r2SCAN predicts that Ba2CoReO6 in Fm-3m has a volume of the unit cell (40 atoms) of 524.8 Å³.

PET-MAD-S 1.6 (machine-learned potential) predicts that BeO (beryllium oxide) in P4_2/mnm has a conventional cell volume (8 atoms) of 56.75 Å³.

r²SCAN+U+rVV10 gives Na6TiBr8 in R-3m a conventional cell volume (hexagonal axes, 45 atoms) of 1208 Å³.

r2SCAN predicts that BaSrLa2CoTe2O12 in R3 has a unit cell volume (hexagonal axes, Z = 3) of 766.1 Å³ and a volume per atom of 13.44 Å³.

HSEsol+SOC gives Sc5Ni3 in P4/mmm a volume of the unit cell (8 atoms) of 142.2 Å³.

r2SCAN gives TaV5 in P-3m1 a unit cell volume (6 atoms) of 84.89 Å³.

CHGNet 0.3.0+D3(BJ) (machine-learned potential) predicts that GaS (gallium(II) sulfide) in P-6m2 has a unit-cell volume (8 atoms) of 165.5 Å³ and a volume per atom of 20.69 Å³.

r2SCAN gives LiBa2AgAs2 in P-6m2 a cell volume of 165.3 Å³ and a number of formula units Z of 1.